elemental manganese (Mn) (space group No. 12) / r2SCAN / density 6.21 g cm⁻³; vs measured: Mn (complex cubic, I-43m): density = 7300 kg/m³ (293 K)
ordered CdS0.25Se0.5Te0.25 (space group No. 115), uniaxial strain ∥ [001]: +0.5% / PBEsol / calculated minimum direct energy gap 0.406 eV
CuO24P6V3 (space group No. 146) / HSE06 / calculated smallest direct band-gap energy Eg,dir 2.55 eV
AmBa2O6Zr (space group No. 123) / r2SCAN / V/N 15.9 Å³ per atom
CaGaRhZn2 (space group No. 44) / r2SCAN / elastic constant C44 37.8 GPa / elastic constant C55 38.2 GPa / elastic constant C66 37.2 GPa
B2MgO5Sr (space group No. 14) / r2SCAN shifted to the HSE06 gap / long-wavelength limit of the optical refractive index n∞ 1.64 / high-frequency dielectric constant ε∞ 2.70 / real part of the complex refractive index at 589 nm 1.66 / static electronic birefringence 0.059 / Δn(589 nm) 0.061 / Abbe's number 71
P2-type sodium cobalt oxide, +1.5% shear, axes [1-100] and [0001] / r2SCAN / strain energy 0.458 meV/atom / shearing stress 1.041 GPa
Br3F3N3P3 (space group No. 36) / r2SCAN+rVV10 / formation energy -1.16 eV atom⁻¹
Ga3La2Pt5 (space group No. 72) / r2SCAN / density of states at the Fermi energy including spin-orbit interaction 0.52 per eV per atom
MgSeSn (space group No. 129) / r2SCAN+rVV10 / V/N 22.8 Å³ per atom
BaGa6Pd4 (space group No. 187) / r2SCAN (remark: metallic, and in good metals electrons carry most of the heat) / K/G 2.80 / longitudinal wave velocity 4.26 km/s / vt 2.09 km/s / average elastic wave velocity vm 2.35 km/s / θD 268 K / κph,min 0.69 W/mK
Ag2HgSiS4 (space group I-42m) / r2SCAN / average on-site force constant of Ag 46 N/m / average on-site force constant of Hg 60 N/m / average on-site force constant of Si 273 N/m / average on-site force constant of S 145 N/m
Cd2Sn2SbP3 (space group C2), P on Sb's site, in the growth that favours it most / r2SCAN+rVV10 with HSE06 band edges (remark: Its formation energy is below zero at every Fermi level, so either the crystal takes up this defect in bulk, or a competing phase that would limit it isn't listed) / formation energy (charge 0, Fermi level at VBM) -0.12 eV
TmNiC2 (space group Amm2), (100) surface, ending in NiC2 over Tm / r2SCAN / vacuum work function 5.34 eV
AlCa2O6Ta (space group No. 225) / DD-r2SCANH / photon energy at which the absorption coefficient reaches 10 μm⁻¹ 6.896 eV / R at 589 nm 10.03 % / real part of the complex refractive index at 589 nm 1.927 / imaginary refractive index (589 nm) 0.000 / real part of the complex refractive index at 193 nm 2.459 / imaginary refractive index (193 nm) 0.022
BaLaFeTaO6 (space group I-4) / PBEsol+SOC / net magnetization 0.40 Bohr magnetons per atom
AlPtSc (space group No. 62) / r2SCAN / formation energy -1.23 eV atom⁻¹
AgIn0.633Al0.367O2 (space group No. 166), random alloy / HSE06 / calculated band-gap energy 1.99 eV
HfP2Sc (space group No. 141) / r2SCAN / n(Sc 3d) per atom summed over filled states 1.9 / occupied Sc 3d band centre relative to EF -3.36 eV / n(Hf 5d) per atom summed over filled states 3.0 / n(P 3p) per atom summed over filled states 3.9 / occupied P 3p band centre relative to EF -3.88 eV
InS9 (space group R-3), gap: HSE06, wavelength: 589, thickness: 500 / r2SCAN / calculated Kane energy EP of the lowest direct interband transition 0.07 eV
BO3S3Y3 (space group No. 2) / r2SCAN / n(Y 4d) per atom summed over filled states 1.5 / barycentre of the filled part of the Y 4d band referenced to the valence band edge Ev -3.62 eV / n(B 2p) per atom summed over filled states 1.0 / barycentre of the filled part of the B 2p band referenced to the valence band edge Ev -6.31 eV / n(O 2p) per atom summed over filled states 4.9 / barycentre of the filled part of the O 2p band referenced to the valence band edge Ev -4.59 eV
B6Ba2MgO12 (space group No. 148), F on the O site (F_O), 18f site, fractional coordinates 0.01, 0.77, 0.08 / r2SCAN with HSE06 band edges / ZPL energy for hole capture by the -1 charge state 4.69 eV / dFC (hole capture, initial charge state -1) 2.30 eV / average phonon energy for hole capture in charge state -1 89 meV / classical barrier height Eb for nonradiative h⁺ capture at q = -1 0.62 eV / emission peak energy for radiative hole capture in charge state -1 2.39 eV / emission FWHM at 300 K for hole capture in charge state -1 1.10 eV
C26H30Co2N16O6 (space group P-1) / r2SCAN+rVV10 / elastic constant C24 -10.6 GPa / elastic constant C25 -0.3 GPa / elastic constant C26 3.1 GPa / elastic constant C34 -3.3 GPa / elastic constant C35 -1.4 GPa / elastic constant C36 -0.3 GPa
Ni6SnZn (space group No. 187), Fe on the Ni site (Fe_Ni) (site 2 of 2), substitution level 1/18 / PBEsol (remark: doubtful) / total magnetization of the cell 5.429 μ_B
gamma′-Co3Ti / r2SCAN / net magnetization 0.71 Bohr magnetons per atom
Rh3IrB3 (space group R-3) / r2SCAN / reflectance at 450 nm 47 % / reflectance at 550 nm 47 % / reflectance at 633 nm 49 % / reflectance at 650 nm 50 %
Sr3Lu2O6 (space group I4/mmm) / r2SCAN / density 6.55 g cm⁻³
C16H22Cl6F2N2Sn (space group No. 2) / r2SCAN+rVV10 shifted to the HSE06 gap / refractive index at 589 nm for light polarized at 48° to b 1.64 / principal refractive index at 589 nm (37° from a) 1.81 / 589 nm refractive index for polarization 38° off the c-axis 1.83
AlCScY2 (space group No. 123) / r2SCAN / Bader partial charge averaged over Y sites 1.59 e / Bader partial charge averaged over Sc sites 1.51 e / Bader partial charge averaged over Al sites -2.29 e / Bader partial charge averaged over C sites -2.39 e
Cl6MnSrTl2 (space group No. 148) / r2SCAN+U+rVV10 / formation energy -1.79 eV atom⁻¹
Ge2MnZr2 (space group No. 127) / r2SCAN / formation energy -0.70 eV atom⁻¹
zincite (zinc monoxide), Ga-In pair (Ga_Zn–In_Zn) / r2SCAN / relative energy of the most stable configuration found at 4.56 Å separation (q = +2, closest pair set to zero) -0.15 eV